| Compound | Symmetry | Functional | Result |
|---|---|---|---|
| CsNbSe3 | Cmc21 | r²SCAN+rVV10 | volume of the conventional unit cell 604.6 Å³; number of atoms in the cell 20; volume per atom 30.23 Å³ |
| orthorhombic TlCuSb2Te4 | #36 | DFT-PBEsol | volume of the conventional unit cell (32 atoms) 959.7 Å³; volume per atom 29.99 Å³ |
| orthorhombic MnV2Cr3C8 | #25 | DFT-PBE | volume of the conventional unit cell (14 atoms) 132.7 Å³ |
| triclinic ScCrF5 | #2 | r²SCANh | volume of the conventional unit cell 103.2 Å³; number of atoms in the cell 7 |